- Ba2ZrTiO6 (Fm-3m), mobile electrons: r²SCAN + spin-orbit coupling Seebeck coefficient at 600 K (doping 1e+18 per cm³) -720 μV/K, Seebeck coefficient at 600 K (doping 1e+19 per cm³) -522 μV/K, Seebeck coefficient at 600 K (doping 1e+20 per cm³) -326 μV/K, Seebeck coefficient at 600 K (doping 1e+21 per cm³) -144 μV/K
- V3Al (Pm-3n), Sn substituting for Al, 1 in 8: PBEsol substitution energy 0.1 eV
- magnetite (Fe3O4) (Fd-3m), +1.5% [001] uniaxial strain: r²SCAN calculated band gap 0.0 eV
- CoGaAl (P42/mmc): TM volume 14 Å³/atom
- In0.6875Al0.1875Ga0.125P/Al0.8125Ga0.1875P0.75Sb0.25 interface, coherently strained to (001)-oriented GaAs: HSE06 + spin-orbit coupling electron barrier from the first layer into the second -0.182 eV, hole barrier from the first layer into the second -0.253 eV, calculated first layer's gap 1.96 eV, calculated second layer's gap 1.53 eV
- Ca2Sb2O2Se3 (C2/m), holes: HSE06 + spin-orbit coupling Seebeck coefficient at 900 K (doping 1e+18 per cm³) 189 μV/K, Seebeck coefficient at 900 K (doping 1e+19 per cm³) 326 μV/K, Seebeck coefficient at 900 K (doping 1e+20 per cm³) 169 μV/K
- W2Ru5ZnB2 (P4/mbm): r²SCAN electrons per atom (filled shells, B 2p) 2.5, band centre from the Fermi level (filled shells, B 2p) -4.84 eV
- InGaO3(0001) grown on Ag2MoO4(111): r²SCAN+rVV10 with HSE06 band edges valence offset (film less substrate) -1.76 eV, conduction offset (film less substrate) -1.96 eV
- C10H9NO6 (P-1): r²SCAN+rVV10 energy of formation -0.3 eV/atom
- Mg4ZnHgAs4 (P3m1), periodic 1/1 multilayer: HSE06 volume 21 Å³/atom
- Sc6ZrS8 (Fm-3m), S_i× center, 30-atom supercell, elemental reference states: PET-OMat-S (machine-learned potential) defect formation energy 2.3 eV
- Ta2Pd3Se8 (Pbam), V_Pd center, position 2a, x/a = 0, y/b = 0, z/c = 0: HSE06 transition level above valence band (+2/+1) 0.44 eV, transition level below conduction band (+2/+1) 0.80 eV, transition level above valence band (+1/0) 0.57 eV, transition level below conduction band (+1/0) 0.67 eV, transition level above valence band (0/-1) 0.80 eV, transition level below conduction band (0/-1) 0.43 eV
- CaCrMnP2 (I-4m2): TM energy of formation -0.8 eV/atom
- chalcopyrite Ga2AsP: r²SCAN (remark: signs depend on the cell's orientation) second-harmonic coefficient (d14) -63.1 pm/V
- CoSn-type RhPb: r²SCAN mean Bader basin volume (Rh) 18.0 Å³, mean Bader basin volume (Pb) 23.9 Å³
- SmIrIn2 (Cmcm): r²SCAN colour CIELAB (L*) 77, colour CIELAB (a*) 2, colour CIELAB (b*) -1, colour CIELAB (C*) 2
- WCoP2 (P63/mmc): PBEsol + spin-orbit coupling phonon-limited resistivity at 300 K 27 μΩ cm
- MgAu(110)/SnS2(0001): r²SCAN+rVV10 shortest distance across 2.53 Å, interface dipole -1.17 eV
- Mg(0001) on Al-ended V2AlC(0001) (211 MAX structure): r²SCAN+rVV10 work of separation 1.84 J/m², work of adhesion (at most twice the metal's surface energy) 1.33 J/m², contact angle 0 degrees, spacing 2.47 Å
- LaNiO2(O2) (P-1), (110) facet, terminated by O over O and LaNi, from the bulk band edges: HSE06 surface electron affinity 3.8 eV
- C12H10N2S2 (P21): r²SCAN+rVV10 energy above hull 268 meV/atom, cohesive energy 4.98 eV/atom, density 1.46 g/cm³
- NiB (Pnma): r²SCAN interband ε2 (3 eV) 11, interband ε2 (5 eV) 8.5
- GaAlAsP (R3m): r²SCAN mean Bader basin volume (Ga) 15.6 Å³, mean Bader basin volume (Al) 6.8 Å³, mean Bader basin volume (As) 35.0 Å³, mean Bader basin volume (P) 29.0 Å³
- Zr3TiSb4 (P-3m1): LDA density of states within about 0.4 eV of the Fermi level 0.579 states/eV per atom
- M-type GdTaO4, (11-1) facet, terminated by O over Gd, from the bulk band edges: r²SCAN surface electron affinity 1.3 eV
- Ba2BiRuO6 (P63/mmc): r²SCAN quadrupole coupling size (Ru) 8.05 MHz, highest NQR line (Ru) 2.41 MHz
- CsInSnCl6 (P312): r²SCAN+rVV10 field gradient Vzz (Cs) -3.98 ×10²¹ V/m², field gradient's asymmetry (Cs) 0.00, quadrupole coupling size (Cs) 0.330 MHz, highest NQR line (Cs) 0.071 MHz, field gradient Vzz (In) -0.38 ×10²¹ V/m², field gradient's asymmetry (In) 0.00
- TaSe2 (R-3m), -2.25% [11-20] uniaxial strain: HSE06+D3(BJ) (remark: without LO-TO splitting) top optical phonon 294 cm-1
- Y2Ni3RuSi4 (P-4m2): r²SCAN unscreened plasma energy of free electrons 3.91 eV, least unscreened plasma energy over polarisations 2.22 eV, lowest plasmon 17.92 eV, plasmonic quality −ε1/ε2 at 633 nm 0.12, sunlight absorbed by an opaque piece 44 %, daylight through a 10 nm film 31 %
- ScHf3Ni12 (P4/mmm): r²SCAN absorption of a small sphere in water (400 to 700 nm) 8.4 μm²/μm³, absorption of a small sphere in water (700 to 1350 nm) 1.6 μm²/μm³
- Y2Zn2Ga (Cmmm): r²SCAN states at the Fermi level 0.74 per eV per atom
- Rb2KThF8 (I-4m2): r²SCAN nearest neighbours (Th–F) 2.33 Å, nearest neighbours (K–F) 2.76 Å, nearest neighbours (Rb–F) 2.82 Å